Simulation summary

r²SCAN predicts that hexagonal Al5 Mn1 [P-62m] has a net magnetization of 0.0 μ_B/atom.

r²SCAN predicts that tetragonal Ba2 Pt1 Rh3 Sb4 [P-4m2] has a ρλ product along the least favorable axis of 50.2 ×10⁻¹⁶ Ω m².

r2SCAN+rVV10 gives Bi substituting for Sn in SnSb4Se7 [P-3m1] (1 in 4) a lattice constant a of 4.075 angstrom, a c-axis length of 22.73 angstrom, a mean dopant–neighbour distance over the 6 closest atoms of 2.950 angstrom and an atomic volume change ΔΩ/Ω_0 of 0.794 %.

HSE06 predicts that K2CrCl6 [Fm-3m] has a calculated direct band gap of 1.22 eV.

r2SCAN + SOC gives holes in trigonal Ge1 Se2 Zn1 [P3m1] a S at carrier concentration 1e+18 cm⁻³ and T = 900 K of 680 uV/K, a S at carrier concentration 1e+19 cm⁻³ and T = 900 K of 489 uV/K, a S at carrier concentration 1e+20 cm⁻³ and T = 900 K of 294 uV/K and a S at carrier concentration 1e+21 cm⁻³ and T = 900 K of 121 uV/K.

r2SCAN+rVV10 with HSE06 band edges predicts that the point defect Bi_i in orthorhombic Bi1 In1 S3 [Pnma] (remark: further charges may be stable; From another starting structure this defect rearranged the whole cell, so a lower form exists, its energies are upper limits, and its levels may be wrong) has a trap level E_t − E_v (+3/+1) of 1.55 eV and a trap depth E_c − E_t (+3/+1) of 0.62 eV.

r2SCAN+rVV10 with HSE06 band edges predicts that a hexagonal Li3P(10-11)/hexagonal YSF(10-10) stack, coincidence cell 2 has a valence band lineup (Li3P measured from YSF) of 2.72 eV and a conduction band lineup (Li3P measured from YSF) of 0.476 eV.

PBEsol predicts that monoclinic Bi1 K1 O2 [C2/c] ((010) in-plane biaxial strain of +2%) has a minimum optical phonon frequency ω_min at the Γ point (imaginary modes negative) of 66.57 cm-1, a mean electronic dielectric constant ε_∞ of 4.376 and a directionally averaged long-wavelength refractive index of 2.092.

r²SCAN gives Sc2CoIn [P4/mmm] a CIELAB lightness L* of 73, a CIELAB a* of 0.00, a b* value of -5 and a CIELAB chroma C* of 5.

r²SCAN predicts that orthorhombic Cd1 Mg1 S2 [Pna21] has a highest polar longitudinal optical phonon frequency of 397 cm-1.

r²SCAN gives Ti5Sn3N [P63/mcm] a Ti 3d orbital occupancy per atom of 2.9, a mean energy of the filled titanium 3d states measured from the Fermi level of -1.80 eV, a Sn 5s orbital occupancy per atom of 1.4, a mean energy of the filled tin 5s states measured from the Fermi level of -8.12 eV, a Sn 5p orbital occupancy per atom of 3.1 and a mean energy of the filled tin 5p states measured from the Fermi level of -3.06 eV.

r2SCAN+rVV10 shifted to the HSE06 gap gives rhombohedral Ge7 Sn1 Te8 [R3m] a calculated absorption edge offset above E_g of 0.25 eV, a direct absorption onset at α = 10 μm⁻¹ of 1.13 eV, an α_dir(589 nm) of 100 per μm and an ideal solar conversion efficiency of a 0.5 micron thick PV cell without phonon-assisted absorption of 15.0 %.

r²SCAN predicts that Ca3PbF2 [Cmcm] has an enthalpy of formation of -2.5 eV atom⁻¹.

r2SCAN+rVV10 predicts that monoclinic Ag3 Ga1 In2 Se6 [C2] has an Ag 4d orbital occupancy per atom of 9.8, an occupied Ag 4d band center relative to the valence band maximum of -3.26 eV, an In 5s orbital occupancy per atom of 1.0, an occupied In 5s band center relative to the valence band maximum of -6.36 eV, an In 5p orbital occupancy per atom of 1.6 and a Ga 4s orbital occupancy per atom of 1.0.

r2SCAN+rVV10 with HSE06 band edges predicts that rhombohedral Sb(0001) on a cubic SrTiO3(110) substrate (remark: this method failed a lab check: a barrier's change between two metals on one substrate) has an n-SBH of 0.59 eV and a p-SBH of 2.75 eV.

HSE06 gives triclinic Al1 Cu2 In1 S3 Se1 [P1] a net magnetization of 0.0 μ_B/atom.

HSE06+BSE gives orthorhombic Ba1 O3 Ti1 [Amm2] (+3% [010]/[100] shear strain) a lowest direct exciton binding energy of 0.440 eV, an optical gap (lowest bright exciton) of 3.873 eV and an index of refraction n at a wavelength of 589 nm accounting for electron-hole attraction of 2.378. As measured, unstrained Ba1 O3 Ti1 (orthorhombic, Amm2) has a refractive index of 2.395 (at 589 nm, least principal value).

TASK gives tetragonal Bi1 F5 O1 Rb2 [I4mm] an average electron effective mass of 2.00 m0.

PBEsol predicts that orthorhombic Ag1 Cd2 In1 S2 Se2 [Fmm2] has an elastic-constant Debye temperature T_D of 194.3 K.

r²SCAN predicts that HfTa2Ga2 [P4/mbm] has a bare conduction-electron plasma energy E_p of 4.32 eV, a lowest of the three principal unscreened plasma energies of 3.25 eV, a lowest-energy plasmon of 19.28 eV, a total solar absorptance of an opaque surface of 48 %, a VLT (10 nm film) of 30 % and a bandwidth of hyperbolic dispersion of 0.00 eV.

PBEsol gives orthorhombic Ga1 Ir1 S1 [Pmn21] a minimum optical phonon frequency ω_min at the Γ point (imaginary modes negative) of 93.88 cm-1.

r2SCAN+rVV10 with HSE06 band edges gives the point defect P_Hg in rhombohedral Hg1 Na4 P2 [R-3m] a zero-phonon line for electron capture in charge state +1 of 1.13 eV, a relaxation energy E_rel (electron capture, initial charge +1) of 0.49 eV, an average phonon energy for electron capture in charge state +1 of 36 meV, a Huang–Rhys factor S (lower bound, electron capture, q = +1) of 13.7, a classical nonradiative multiphonon (NMP) barrier for electron capture in charge state +1 of 0.21 eV and a luminescence peak if a centre of charge +1 captures an electron radiatively of 0.64 eV.

r²SCAN predicts that ScAgZn4 [F-43m] has a Bader volume averaged over Sc sites of 11.9 Å³, a Bader volume averaged over Ag sites of 20.2 Å³ and a Bader volume averaged over Zn sites of 15.7 Å³.

r²SCAN predicts that rhombohedral C2 Ce1 Pa1 (10-14) [R-3m] has a non-dissociative N2 adsorption energy with the r2SCAN functional of -0.92 eV.

r²SCAN predicts that Ta4Al3 [P6/mmm] has an enthalpy of formation of -0.3 eV atom⁻¹.

r²SCAN predicts that Sc and Ta on each other's sites in La2ScTaO7 [Imma] (charge: 0) has a ΔE for site exchange of a nearby atom pair of -0.12 eV.

r²SCAN gives monoclinic Ag3 F8 Ir1 [C2] (remark: has imaginary modes; without LO-TO splitting) a maximum zone-center phonon frequency (no LO-TO splitting) of 588 cm-1.

r²SCAN gives trigonal Al5 C6 Mg3 Sc1 (10-10) [P31m] a γ_surf of 2.4 J/m^2.

HSE06 predicts that Cu4Zn2Si2Se5S3 [P1] (+2.25% shear strain between [001] and [100]) has a calculated smallest valence-to-conduction band gap at the same k-point of 2.090 eV.

r2SCAN + SOC predicts that holes in cubic Bi1 Ho1 Pt1 [F-43m] (remark: The undoped crystal's own electrons and holes change the coefficient by 10 μV/K or more up to 10¹⁹ per cm³ at 300 K, up to 10²⁰ at 600 K and up to 10²⁰ at 900 K, and the second set's often at heavier doping and lower temperature too. Those values, of which some even have their sign reversed, hang on the overlap, and on giving electrons and holes the same relaxation time. In the DFT code and without spin-orbit coupling, HSE06 gives these bands no gap) has a S at carrier concentration 1e+18 cm⁻³ and T = 600 K of -60 uV/K, a S at carrier concentration 1e+19 cm⁻³ and T = 600 K of -48 uV/K and a S at carrier concentration 1e+20 cm⁻³ and T = 600 K of 56 uV/K.

HSE06 predicts that HfZr6In [Amm2] (+1.6% uniaxial strain along [001], other dimensions held) has a calculated energy gap of 0.0 eV.

r²SCAN predicts that monoclinic As1 La1 O3 [P21/m] has a magnitude of the As quadrupole coupling constant of 201 MHz and a highest NQR transition frequency for As of 101 MHz.